At the r2SCAN level, NiCu4Au2 (I4/mmm) shows an unsigned quadrupole coupling constant (QCC) of Cu of 14.0 MHz and a max. NQR freq. (Cu) of 7.10 MHz.
At the r2SCAN level, TiPd2Cu (P4/mmm) shows a 3d-projected electron count per Ti site in the occupied bands of 2.7, a mean energy of the filled titanium 3d states measured from the Fermi level of -2.76 eV, a 4d-projected electron count per Pd site in the occupied bands of 9.3, a mean energy of the filled palladium 4d states measured from the Fermi level of -3.87 eV, a 3d-projected electron count per Cu site in the occupied bands of 9.8 and a mean energy of the filled copper 3d states measured from the Fermi level of -2.76 eV.
At the r2SCAN level, LaCuP2 (P4/nmm) shows a mean energy of the filled phosphorus 3p states measured from the Fermi level of -3.04 eV.
At the r2SCAN level, LaScCo10 (Pmmm) shows a lanthanum electric field gradient (Vzz) of -9.55 ×10²¹ V/m², an electric field gradient asymmetry η at the lanthanum nucleus of 1, an unsigned quadrupole coupling constant (QCC) of La of 47.6 MHz, a max. NQR freq. (La) of 9.10 MHz, a scandium electric field gradient (Vzz) of 4.52 ×10²¹ V/m² and an electric field gradient asymmetry η at the scandium nucleus of 0.22.